KLa$_{5}$Bi$_{2}$Se$_{6}$ (C2, No. 5) was studied in DFT (r2SCAN), where its net moment equals 0.00 μB/formula unit.
Ca$_{4}$As$_{6}$O$_{19}$ (I23, No. 197) was studied in DFT (r2SCAN), where its magnetic moment equals 0.00 μB per formula unit.
ErLuNi$_{2}$Ga$_{4}$ (Amm2, No. 38) was studied in HSE12 (remark: another spin order may be lower), where its magnetic moment per formula unit equals 3.23 μB.
Within r2SCAN+rVV10, Ba$_{3}$MnO$_{4}$ (R$\bar{3}$c, No. 167) is found to have a net moment per formula unit of 0.00 μB.
Within r2SCAN+rVV10, NaIn5Se8 (F-43m) is found to have a net magnetisation of 0.00 μB per formula unit.
Within r2SCAN+rVV10, MgHg4Zn3S8 (P-4) is found to have a total magnetic moment of 0.00 μB/formula unit.
CuMg$_{30}$NiO$_{32}$ (P4/mmm, No. 123) was studied in r2SCAN+U, where its magnetic moment equals 3.00 μB per formula unit.
Fe$_{3}$Ge$_{2}$Te$_{6}$ (P$\bar{3}$1c, No. 163) was studied in DFT (r2SCAN), where its net moment equals 3.99 μB/formula unit.
PuSbTe (P4/nmm, No. 129) was studied in r2SCAN+rVV10, where its total spin moment equals 0.00 μB per formula unit.
Within DFT-PBEsol, CrNi$_{6}$Al (P4/mmm, No. 123) is found to have a magnetic moment per formula unit of 1.14 μB.
Gd$_{6}$MgZnAl$_{2}$ (Cmm2, No. 35) was studied in DFT-PBE, where its magnetic moment per formula unit equals 47.68 μB.
Within DFT (r2SCAN), Sc$_{2}$CrAlC (P4/mmm, No. 123) is found to have a total magnetic moment per formula unit of 0.00 μB.
Li$_{2}$Mg$_{2}$Ga$_{5}$Al (P4/mmm, No. 123) was studied in DFT-PBEsol, where its net magnetic moment equals 0.00 μB per formula unit.
RuNiPt$_{4}$ (Amm2, No. 38) was studied in DFT-PBEsol (remark: another spin order may be lower), where its magnetic moment equals 1.43 μB per formula unit.
Mg2Si3O8 (C2/m) was studied in DFT (r2SCAN), where its magnetic moment equals 0.00 μB/formula unit.
Within DFT (r2SCAN), Na$_{2}$MnPuS$_{4}$ (P2/m, No. 10) is found to have a total magnetic moment per formula unit of 0.00 μB.
Within DFT (r2SCAN), CoPd2Ni (R3m) (remark: another spin order may be lower) is found to have a total spin moment per formula unit of 3.33 μB.
ZrWB$_{4}$ (Cmmm, No. 65) was studied in DFT (r2SCAN), where its magnetic moment equals 0.00 μB per formula unit.
inverse spinel MgGa$_{2}$O$_{4}$ (Imma, No. 74) was studied in DFT (r2SCAN), where its magnetic moment per formula unit equals 0.00 μB.
Gd$_{5}$MgAl$_{4}$ (P4/mmm, No. 123) was studied in DFT (r2SCAN), where its net moment equals 0.00 μB/formula unit.
MgSiAsP (I2$_{1}$2$_{1}$2$_{1}$, No. 24) was studied in DFT (r2SCAN), where its net magnetic moment equals 0.00 μB/formula unit.
Within DFT (r2SCAN), Ba3Ag(PF6)8 (Fmm2) (remark: the magnetic order is undecided) is found to have a total magnetic moment per formula unit of 1.00 μB.
Within r2SCAN+rVV10, LiHfPtTl (F$\bar{4}$3m, No. 216) is found to have a magnetic moment per formula unit of 0.00 μB.
KEuPSe$_{4}$ (P2$_{1}$/m, No. 11) was studied in r2SCANh, where its net moment equals 7.0 μB/formula unit.
CdCo$_{2}$Nd (Pmma) was studied in DFT (r2SCAN) (remark: another spin order may be lower), where its net moment equals 6.07 μB/formula unit.
Within DFT-PBEsol, WMoO6 (Fm-3m) is found to have a net moment of 0.00 μB/formula unit.
Sb$_{8}$S$_{3}$ (R$\bar{3}$m, No. 166) was studied in r2SCAN+rVV10, where its magnetic moment equals 0.00 μB per formula unit.
Within r2SCAN+rVV10, GdSbAt$_{6}$ (C2, No. 5) is found to have a net moment per formula unit of 7.00 μB.
Within vdW-DF-cx, Be$_{4}$TeSe$_{3}$ (P$\bar{4}$3m, No. 215) is found to have a total spin moment per formula unit of 0.00 μB.
Within r2SCANh, CoIn$_{7}$Ga$_{8}$Al$_{16}$O$_{48}$ (C2, No. 5) (remark: the magnetic order is undecided) is found to have a total magnetic moment of 4.0 μB per formula unit.
Ca$_{2}$SeBr$_{2}$ (P$\bar{3}$m1, No. 164) was studied in HSE06+D3, where its magnetic moment equals 0.00 μB/formula unit.
Magnéli phase Ti$_{4}$O$_{7}$ was studied in hybrid DFT (HSE06), where its total magnetic moment per formula unit equals 0.00 μB.